Computed values

| formula | space group | functional | result |
|---|---|---|---|
| Hf3ZrSi4C8 | Cm | PET-MAD-S 1.6 (machine-learned potential) | unit cell volume 406.3 Å³; number of formula units Z 2 |
| Sc4NiSb4 | No. 215 | r2SCAN meta-GGA | unit cell volume (Z = 1) 211.5 Å³ |
| TaNbO2N2 | C2/m | r2SCAN meta-GGA | unit cell volume 324.2 Å³; number of formula units Z 4 |
| CdCuTiSe4 | No. 82 | SG4 | unit cell volume (Z = 2) 337.9 Å³ |
| AuAsS | Cm | rVV10 | unit cell volume 263.5 Å³; number of formula units Z 4; volume per atom 21.96 Å³ |
| SrPbAlNbO6 | No. 216 | GGA-PBEsol | unit cell volume (40 atoms) 474.2 Å³; volume per atom 11.86 Å³ |
| HfTiMo2 | No. 225 | SCAN | unit cell volume (16 atoms) 266.4 Å³; volume per atom 16.65 Å³ |
| SrGa3Al4 | P4/mmm | r2SCAN meta-GGA | unit cell volume (8 atoms) 161.2 Å³ |
| alpha-GaN | - | SCAN | unit cell volume (Z = 2) 46.76 Å³ |
| ZrTi4 | No. 87 | r2SCAN meta-GGA | unit cell volume 184.8 Å³; number of atoms in the cell 10 |
| Cd2Pb2S2SeTe | No. 38 | r2SCAN meta-GGA | unit cell volume 507.3 Å³; number of formula units Z 2 |
| Rh3In4 | R-3m | r2SCAN+SOC | unit cell volume (hexagonal axes) 384.2 Å³; number of atoms in the cell 21 |